DFT results

r²SCAN+rVV10 gives S3Sb2 (C2/m) an energy above the ground-state hull of 50 meV/atom, a cohesive energy of the solid of 3.23 eV per atom, a density of 3.90 g/cc and a formation energy per atom including spin-orbit coupling of -0.259 eV per atom. As measured, S3Sb2 (Pnma) has a cohesive energy of 3.12 eV per atom (heats of formation) and a density of 4.6 g/cm³ (293 K). As measured, S3Sb2 (amorphous) has a formation enthalpy of -151 kJ/mol, or -0.313 eV/atom (298 K, orange form).
r²SCAN+D3(BJ)-ATM predicts that B6PSb5 (P31m) ([11-20]–[0001] shear strain: +4.5%) (remark: doubtful) has a ⟨ε∞⟩ of 10.56 and a mean long-wavelength refractive index of 3.249.